{"formula": "BaHCl", "sg": "P4/nmm", "case": "window: 120 400", "xc": "DFT (PBEsol)", "dominant Raman peak position (120–400 cm⁻¹ window) [1/cm]": 152, "absolute Raman efficiency of the dominant line in the 120–400 cm⁻¹ window [10⁻⁹ per cm and steradian]": 76.8, "total Raman efficiency S_tot in the 120–400 cm⁻¹ window without LO lines [10⁻⁹ per cm and steradian]": 122.5, "integrated intensity of the dominant Raman line in the 120 to 400 cm⁻¹ window normalised to the sum over all lines above 50 cm⁻¹ (LO lines excluded) [%]": 13, "frequency of the highest optical mode at q = 0 neglecting LO–TO splitting [1/cm]": 889}
{"formula": "KNbO₃", "sg": "R3", "xc": "DFT (r2SCAN)", "remark": "with a line 82% as strong at 135 cm⁻¹", "dominant Raman peak position (120–400 cm⁻¹ window) [1/cm]": 127}
{"formula": "Tl₃PbCl₅", "sg": "P2₁2₁2₁", "case": "window: 120 400", "xc": "r2SCAN+rVV10", "dominant Raman peak position (120–400 cm⁻¹ window) [1/cm]": 203, "absolute Raman efficiency of the dominant line in the 120–400 cm⁻¹ window [10⁻⁹ per cm and steradian]": 173.9, "total Raman efficiency S_tot in the 120–400 cm⁻¹ window without LO lines [10⁻⁹ per cm and steradian]": 327.4, "integrated intensity of the strongest Raman peak between 120 and 400 cm⁻¹ relative to the whole spectrum [%]": 17, "frequency of the highest optical mode at q = 0 neglecting LO–TO splitting [1/cm]": 205}